DFT results

Crystal	Functional	Unit cell volume [Å³]	Number of atoms in the cell
thortveitite-type lutetium disilicate	DFT-HSE06	277.6	22